According to r2SCAN, TiPdPtZn in F-43m has a reflectance at a wavelength of 450 nm of 42 %, a reflectance at a wavelength of 550 nm of 40 %, a reflectance at a wavelength of 633 nm of 49 % and a reflectance at a wavelength of 650 nm of 51 %.
According to r2SCAN, beta-BaMo2TeO9 has a single-crystal elastic constant C11 of 77.8 GPa, a single-crystal elastic constant C12 of 32.5 GPa, a single-crystal elastic constant C13 of 31.9 GPa, a single-crystal elastic constant C22 of 116 GPa, a single-crystal elastic constant C23 of 47.0 GPa and a single-crystal elastic constant C33 of 110 GPa.
At the r2SCAN+U level, SrMoO3 in P21/m shows a maximum spin moment within an atomic sphere of 1.06 Bohr magnetons and an energy difference E_non-AM − EAM between the most stable non-altermagnetic and altermagnetic orders of -0.8 meV per magnetic atom.
According to r2SCAN shifted to the HSE06 gap, Eu(OH)Cl in P63mc has a n⊥c (λ = 589 nm) of 1.89 and a c-axis refractive index at 589 nm of 1.83.
According to r2SCAN+rVV10, NaTbSnCl6 in P-31c (remark: 4f levels left out) has an E_hull of 40 meV per atom, a ρ of 3.43 g/cc and a spin-orbit-corrected formation energy per atom of -2.050 eV/atom.
According to r2SCAN+rVV10, NaCl-type InTe(110)/fcc Cu(110), fit 4 has an ideal work of separation of 1.62 J m⁻², a closest atomic contact across the interface of 2.51 Å and a work function difference (InTe minus Cu) of -0.0883 eV.
According to the study of a defect in HSE06 (with r2SCAN's lattice and size correction), Ti(Sc) in Sc2TiO5 in Cmc21 has a HSE06 donor ionization energy of 1.15 eV and a HSE06-calculated depth ΔE of the deepest defect level from the closer of Ec and Ev of 1.15 eV.
According to r2SCAN+rVV10, Pr3Au3Bi4 in I-43d (remark: 4f levels left out) has a band gap pressure coefficient of 24.2 meV/GPa, a computed volume deformation potential of the band gap aV of -1.87 eV, a computed derivative of the smallest direct gap with respect to ln V of -1.44 eV and an inverse volume compressibility of 77.3 GPa.
At the r2SCAN's bands fitted to HSE06's (with spin-orbit coupling) level, CdZnSbAs in P21/c shows an Eg of the adopted band structure in HSE06 with spin-orbit interaction of 0.57 eV.
According to r2SCAN, RhIrZn4Ge2 in P-6m2 (remark: metallic, and in good metals electrons carry most of the heat) has a Pugh's ratio B/G of 2.61, a longitudinal wave speed cL of 4.80 km/s, a shear wave velocity of 2.42 km/s, an average elastic wave velocity vm of 2.71 km/s, a T_Debye of 325 K and a minimal lattice thermal conductivity (k_min) of 0.87 W/(m·K).
At the r2SCAN level, NaMg4V3O12 in I-42d shows a rigidity modulus of 57.8 GPa, an E-modulus of 149 GPa, a Poisson's ratio of 0.29, a ρ of 3.41 g/cc, an inverse volume compressibility of 116 GPa and a universal anisotropic index of 0.16.
According to r2SCAN, PdAu2Ga6 in Immm has a resistivity–mean free path product along the worst axis of 10.8 ×10⁻¹⁶ Ω m².